Simulation summary

| Formula | Symmetry | System | Functional | Remark | Result |
|---|---|---|---|---|---|
| tetragonal CrIn2O6 | I-42m | - | r2SCAN | - | reciprocal of the direction-averaged inverse hole effective mass 1.710 m_0; Hill shear modulus 48.66 GPa; Hill Young's modulus EH 132.1 GPa; C11 207.0 GPa; C12 141.0 GPa |
| Zn2TiGeO6 | R3 | - | optB88-vdW | - | reciprocal of the direction-averaged inverse hole effective mass 2.865 m_0; highest Γ-point phonon frequency of the simulation cell 728.6 cm^-1 |
| Ca2V2O7 | C2/m | - | optB88-vdW | doubtful | reciprocal of the direction-averaged inverse hole effective mass 3.008 m_0 |
| trigonal Al2In2AsSb3 | P3m1 | - | TASK | - | reciprocal of the direction-averaged inverse hole effective mass 0.180 m_0 |
| monoclinic scandium vanadate (ScVO4) | P2/c | - | TASK | - | reciprocal of the direction-averaged inverse hole effective mass 1.494 m_0 |
| keatite (SiO2) | P43212 | +0.75% uniaxial strain along [001] | PBEsol | doubtful | reciprocal of the direction-averaged inverse hole effective mass 3.028 m_0 |
| trigonal YCsSe2 | P-3m1 | - | LDA | - | reciprocal of the direction-averaged inverse hole effective mass 0.407 m_0 |
| Sc2AlP3 | C222 | - | HSE06 | doubtful | reciprocal of the direction-averaged inverse hole effective mass 1.623 m_0 |
| FeC4O4 | Ibam | - | r2SCAN+rVV10 | - | reciprocal of the direction-averaged inverse hole effective mass 2.742 m_0 |
| RbNa2AgS2 | Pnnm | - | r2SCAN | doubtful | reciprocal of the direction-averaged inverse hole effective mass 2.012 m_0 |
| monoclinic Cd4ZnS2Te3 | Cm | - | r2SCAN | - | reciprocal of the direction-averaged inverse hole effective mass 0.446 m_0 |
| orthorhombic Al2SeS | Cmmm | 1 + 1 superlattice | PBEsol | doubtful: the gap is so narrow that the bands may be inverted | reciprocal of the direction-averaged inverse hole effective mass 0.229 m_0 |
| trigonal BiZnLiF6 | P3 | - | AM05 | - | reciprocal of the direction-averaged inverse hole effective mass 2.589 m_0 |
| tetragonal Al3GaIn2Sb6 | P-4m2 | - | r2SCAN | - | reciprocal of the direction-averaged inverse hole effective mass 0.129 m_0 |
| monoclinic PbHgMg4Se4Te2 | Cm | +3% biaxial strain in the (010) plane | rSCAN | - | reciprocal of the direction-averaged inverse hole effective mass 0.827 m_0 |
| tetragonal TaTlNa2Se4 | I-42m | - | TM | - | reciprocal of the direction-averaged inverse hole effective mass 0.680 m_0 |